First-principles data

orthorhombic YPd (Cmcm) by SevenNet-l3i5 (machine-learned potential) -> unit-cell volume 181.6 Å³, number of formula units Z 4
tetragonal ordered Ta₀.₃₇₅Nb₀.₆₂₅ (P4/mmm) by AM05 -> volume of the conventional unit cell 139.9 Å³, number of atoms in the cell 8
tetragonal PdTl₄Pb₃ (I4/m) by r2SCAN meta-GGA -> conventional cell volume (Z = 4) 919.4 Å³
Zr2Nb2CN3 (Cmmm) by MACE-MPA-0 (machine-learned potential) -> volume of the unit cell 188.8 Å³, number of atoms in the cell 16
monoclinic Ta₃RhCo₄Ir₄ (P2/m) by DFT (PBEsol) -> unit cell volume (Z = 1) 160.1 Å³
orthorhombic Rb₂CdAu₄Te₄ (C222) by r2SCAN+rVV10 -> volume of the conventional unit cell (Z = 2) 726.7 Å³, volume per atom 33.03 Å³
rhombohedral Fe₆ZrGe₄ (R3̄m) by r2SCAN+rVV10 (remark: not the ground state) -> cell volume (hexagonal axes) 449.9 Å³, number of formula units Z 3
Cd3Hg2ZnTe6 (P3m1) by Stillinger-Weber (force field) -> cell volume V 394.1 Å³, number of formula units Z 1
tetragonal Ca₂MgAu (P4/mmm) by PET-OMAD-S (machine-learned potential) -> unit cell volume (Z = 1) 104.5 Å³
trigonal SrCaPd₂As₂ (P3̄m1) by r2SCAN meta-GGA -> unit cell volume 135.2 Å³, number of formula units Z 1, volume per atom 22.54 Å³
PtN2 (Pa-3) by DFT (PBEsol) -> volume of the conventional unit cell (Z = 4) 110.5 Å³, volume per atom 9.209 Å³
GdNiGe3 (Cmmm) by r2SCAN meta-GGA -> cell volume V 361.4 Å³, number of atoms in the cell 20